Computed values

Calculations on FePS3 (C2/m, no. 12) with rVV10 (remark: not the ground state) yield a cell volume of 391.5 Å³ and a number of formula units Z of 4.